Simulation summary

With r2SCAN, we obtain for Hf<sub>5</sub>Sn<sub>3</sub>Se (space group No. 193) a minimum Hf–Se interatomic distance of 2.71 angstrom, a minimum Hf–Sn interatomic distance of 2.89 angstrom and a minimum Hf–Hf interatomic distance of 2.99 angstrom.

Calculations on CaCePt<sub>2</sub>As<sub>2</sub> (space group No. 164) with r2SCAN yield a minimum Pt–As interatomic distance of 2.47 angstrom, a minimum Ce–Pt interatomic distance of 3.18 angstrom and a minimum Ca–As interatomic distance of 3.20 angstrom.

With r2SCAN, we obtain for Ti<sub>2</sub>PtCu (space group No. 139) a minimum Ti–Cu interatomic distance of 2.75 angstrom and a minimum Ti–Pt interatomic distance of 2.75 angstrom.

With r2SCAN, we obtain for V<sub>3</sub>Co<sub>2</sub>Ga<sub>2</sub> (space group No. 166) a minimum V–Co interatomic distance of 2.40 angstrom and a minimum Co–Ga interatomic distance of 2.46 angstrom.

Calculations on RbAgInBr6 (space group C2) with r2SCAN+rVV10 yield a minimum Ag–Br interatomic distance of 2.60 angstrom, a minimum In–Br interatomic distance of 2.60 angstrom and a minimum Rb–Br interatomic distance of 3.34 angstrom.

Calculations on CsNa2Sn2Cl7 (space group Imm2) with r2SCAN+rVV10 yield a minimum Sn–Cl interatomic distance of 2.59 angstrom, a minimum Na–Cl interatomic distance of 2.78 angstrom and a minimum Cs–Cl interatomic distance of 3.80 angstrom.

Calculations on La<sub>4</sub>CoPt<sub>3</sub> (space group No. 25) with r2SCAN yield a minimum Co–Pt interatomic distance of 2.94 angstrom, a minimum La–Co interatomic distance of 2.94 angstrom, a minimum Pt–Pt interatomic distance of 3.00 angstrom and a minimum La–Pt interatomic distance of 3.04 angstrom.

Calculations on Na8AmSi6O18 (space group R-3m) with r2SCAN yield a minimum Si–O interatomic distance of 1.58 angstrom, a minimum Am–O interatomic distance of 2.21 angstrom and a minimum Na–O interatomic distance of 2.31 angstrom.